Calculated properties

MoTcSi (P-62m, no. 189)
functional: DFT (r2SCAN)
total magnetic moment per formula unit: 0.00 μB

NiGa (P213)
functional: DFT-PBEsol
net magnetic moment: 0.00 μB per formula unit

Li12MgTa4O17 (I4/m, no. 87)
functional: r²SCAN+rVV10
magnetic moment: 0.00 μB per formula unit

alpha-Na2MgPb
functional: DFT-PBE
total magnetic moment: 0.00 μB/formula unit

SnS2 (P42/nmc)
functional: DFT (r2SCAN)
magnetic moment per formula unit: 0.00 μB

ilmenite NiTiO3 (R-3)
functional: optB88-vdW+U
remark: not the ground state
total magnetic moment per formula unit: 2.0 Bohr magnetons

Ba2IrPdO6 (Fm-3m, no. 225)
functional: PBEsol+U
remark: not the ground state; doubtful: a missing or small moment may come from starting with too little spin, or none
magnetic moment: 0.00 μB/formula unit

Zr6Cr3Ir2Pt (Cmmm, no. 65)
functional: hybrid DFT (HSE06)
remark: another spin order may be lower
total magnetic moment per formula unit: 4.05 μB

LaZnGa3 (I-4m2, no. 119)
functional: DFT (r2SCAN)
magnetic moment per formula unit: 0.00 μB

A15 vanadium-gallium
functional: r²SCAN+D4
remark: in its own antiferromagnetic order
magnetic moment: 0.00 μB/formula unit

FeCoGa (I4mm, no. 107)
functional: HSE12s
remark: other calculations of this phase find no net moment
total spin moment per formula unit: 4.87 μB

FeNi2O3 (P-3m1, no. 164)
functional: DFT (LDA)
remark: another spin order may be lower
net moment per formula unit: 6.67 μB

Ta2Fe3AlSb (Pnma, no. 62)
functional: DFT (r2SCAN)
total magnetic moment: 0.00 μB/formula unit

melonite (nickel ditelluride)
functional: OFR2
total magnetization: 0.00 μB per formula unit

CsFe2F6 (Pnma, no. 62)
functional: r²SCAN+U
magnetic moment: 0.00 μB per formula unit

Y2ZrN2S2 (P21/c, no. 14)
functional: r²SCAN+rVV10
magnetic moment: 0.00 μB per formula unit

infinite-layer SrFeO2 (P4/mmm)
functional: r²SCAN+U
magnetic moment: 0.00 μB per formula unit

alpha-lithium iron phosphate
functional: rSCAN
remark: other calculations of this phase find no net moment
total spin moment per formula unit: 4.00 μB

LiNi2NbO6 (R3, no. 146)
functional: DFT (r2SCAN)
net magnetic moment: 2.0 μB/formula unit

Rb4V2O7 (C2/m, no. 12)
functional: DFT (r2SCAN)
net moment per formula unit: 0.00 μB

Tl2RuBr6 (C2/m, no. 12)
functional: DFT (r2SCAN)
total magnetic moment per formula unit: 0.00 μB

barium nickel pyrophosphate (BaNiP2O7) (P-1, no. 2)
functional: r²SCAN+U
total magnetic moment per formula unit: 0.00 Bohr magnetons

Ce3Te4 (I-43d)
functional: vdW-DF2
total spin moment per formula unit: 3.96 μB

molybdenum diiodide (MoI2) (Cmce, no. 64)
functional: vdW-DF-cx
magnetic moment: 0.00 μB per formula unit